compound	space group	method	shear modulus [GPa]	Young's modulus [GPa]	Poisson ratio	density [g/cm³]	hydrostatic bulk modulus [GPa]	universal anisotropy index
AgInSiS4	I-4	DFT-r2SCAN	14.8	39.3	0.33	3.71	37.2	1.1